DFT results

## orthorhombic Nb2WReS8 in Pmm2
HSE results
remark: doubtful: it includes the strain energy of another functional's geometry
E_form: -0.89 eV per atom

## triclinic C16H32Cl2Ga2N2O2 in P-1
r²SCAN + spin-orbit coupling results
valence-band spin splitting Δ_v: 0.00 meV
linear-in-k valence-band spin-splitting parameter: 0.00 eV Å
spin-orbit-induced spin splitting in the conduction band: 0.00 meV
k-linear conduction-band spin-splitting coefficient: 0.00 eV Å

## monoclinic YMoN3 in P21/m, at T = 300 K
r²SCAN results
lattice contribution to the thermal conductivity along a within one grain of size 100 nm: 6.3 W m⁻¹ K⁻¹
κ_L along b in a single 100 nm grain: 14 W m⁻¹ K⁻¹
κ_L along c in a single 100 nm grain: 5.0 W m⁻¹ K⁻¹

## tetragonal MgRh5In4 in P4/mmm
r²SCAN results
hyperbolic window width: 0.00 eV
absorptive part ε_2 of the interband dielectric function averaged from 800 to 2500 nm: 24